formula; space group; method; bulk modulus K [GPa]
Ca3AgAl3Ge2 (calcium silver aluminum germanide); P-62m; r²SCAN; 64
ScSbS3; P21/m; r2SCAN+rVV10; 36